Calculated properties

* NiS2O6 (R3): r2SCAN+U+rVV10 net magnetic moment per f.u. 0.00 μB
* K3Mo10O30 (C2/m): r2SCAN+rVV10 net magnetic moment per f.u. 0.00 μB
* Ti6C2N3 (C2/m): r2SCAN meta-GGA net magnetic moment per f.u. 0.00 μB
* TaTiVWS8 (P2/m): SOGGA11 (remark: another spin order may be lower) net magnetic moment per f.u. 1.14 μB
* Ni5Ag3 (Cmmm): N12 net magnetic moment per f.u. 1.66 μB
* GdAg7V8F48 (C2/m): r2SCAN meta-GGA (remark: the magnetic order is undecided) net magnetic moment per f.u. 9.00 μB
* Zn3V2O8 (P-1): r2SCAN+U net magnetic moment per f.u. 0.00 μB
* InAlSb2 (R3m): r2SCAN+rVV10 net magnetic moment per f.u. 0.00 μB
* 3R-LaCuO2: r2SCAN+rVV10 net magnetic moment per f.u. 0.00 μB
* AcSbAs (Cmce): r2SCAN+rVV10 net magnetic moment per f.u. 0.00 μB
* TaW3 (Fm-3m): r2SCAN meta-GGA net magnetic moment per f.u. 0.00 μB
* AuAlSi2 (R-3m): r2SCAN meta-GGA net magnetic moment per f.u. 0.00 μB
* CaSnTe2 (Fd-3m): r2SCAN+rVV10 net magnetic moment per f.u. 0.00 μB
* Fe3P (I-4): r2SCAN0 net magnetic moment per f.u. 9.30 μB
* TiFe (Pm-3m): BLYP net magnetic moment per f.u. 0.00 μB
* K4CdAs2 (R-3m): r2SCAN+rVV10 net magnetic moment per f.u. 0.00 μB
* CuSnO3 (Pmma): rVV10 (remark: another spin order may be lower) net magnetic moment per f.u. 1.01 μB
* CoVS2Se2 (P-6m2): r2SCAN+rVV10 (remark: another spin order may be lower) net magnetic moment per f.u. 0.95 μB
* Zn2SeS (P-4m2): r2SCAN+D4 net magnetic moment per f.u. 0.00 μB
* AcGaO3 (Pm-3m): r2SCAN meta-GGA net magnetic moment per f.u. 0.00 μB
* CuZn3O4 (P3m1): DFT (PBE) net magnetic moment per f.u. 0.42 μB
* Hg3BeS4 (I-42m): r2SCAN meta-GGA net magnetic moment per f.u. 0.00 μB
* P4O7S (P-1): r2SCAN meta-GGA net magnetic moment per f.u. 0.00 μB
* K3ReO5 (P3121): HSE06 hybrid DFT net magnetic moment per f.u. 0.00 μB